Calculated properties

ScZn₃ (No. 62) by r2SCAN → mean atomic volume 16.2 Å³/atom
Ba₂AgBi₂ (No. 12) by r2SCAN+rVV10 → plasma frequency 0.79 eV, √⟨v_F²⟩ 4.20 ×10⁵ m/s, figure of merit ρ0λ 358 ×10⁻¹⁶ Ω m², lowest Drude plasma frequency 0.40 eV, maximum plasma frequency 1.05 eV, product of resistivity and electron mean free path along the most favourable axis 223 ×10⁻¹⁶ Ω m²
LiCaO (No. 131) by r2SCAN → minimum plasma energy over polarizations 1.95 eV, Ep,mid/Ep,max of the three principal plasma energies 1, fraction of incident solar radiation absorbed by a flat surface 77 %, luminous transmittance in daylight (10 nm film) 81 %, −ε1/ε2 at 633 nm 0.00, 633 nm reflectivity 21 %
Ca3AgC (P-1) by r2SCAN → elastic constant C45 -2.1 GPa, elastic constant C46 -3.5 GPa, elastic constant C56 -5.0 GPa
Zr₆FeZn₂ (No. 189) by r2SCAN → ε2^inter(3 eV) 15, ε2^inter(5 eV) 8.7
In0.1875Ga0.8125P/Ge on Ge(110) by HSE06 + spin-orbit coupling (remark: this method failed a lab check: barrier for electrons) → conduction band offset ΔEc (positive if lower in In₀.₁₈₇₅Ga₀.₈₁₂₅P) -0.269 eV
MgCl₂/CdPSe₃ heterobilayer by r2SCAN+rVV10 → interlayer adhesion energy 10.0 meV/Å², vdW gap width 3.48 angstrom, interface dipole barrier -0.0742 eV
GeSi₂O₆ (No. 15), F-for-O substitution, 8f (0.11, 0.12, 0.55), growth conditions giving the lowest defect formation energy by r2SCAN with HSE06 band edges → energy of defect formation with the Fermi level at the gap centre 1.19 eV
Rh₄Si₃Sb (No. 6) by r2SCAN → ratio of absorption cross-section to particle volume for a small sphere suspended in water at wavelengths of 400 to 700 nm 9.2 μm²/μm³, ratio of absorption cross-section to particle volume for a small sphere suspended in water at wavelengths of 700 to 1350 nm 4.2 μm²/μm³
InNb₆Te₃Se₅ (No. 174) by r2SCAN → perceptual lightness L* 72, CIE a* 1, b* (CIELAB color) 1, CIE 1976 a,b chroma 2
Rb2KOCl (Cmcm), (110) surface, 15.8 Å film by HSE12s → surface ionisation energy 2.76 eV
BaRh₁₂P₆ (No. 166) by r2SCAN → ΔHf -0.77 eV atom⁻¹
rhombohedral InGaZnO₄ (11-20)/cubic PbS (111) heterojunction by r2SCAN+rVV10 with HSE06 band edges → valence band offset ΔEv (positive if lower in PbS) -2.40 eV
La₃Ag₂Al₉ (No. 71) by r2SCAN → mean Bader atomic volume of lanthanum 23.1 Å3, mean Bader atomic volume of silver 25.3 Å3, mean Bader atomic volume of aluminum 19.5 Å3
HfTaSnSe6 (P3m1) by HSE06+D3(BJ) (remark: doubtful: it includes the strain energy of another functional's geometry) → ΔHf -0.91 eV atom⁻¹
Ag4Br3I (I-42m) by LDA → mean atomic volume 29.3 Å³/atom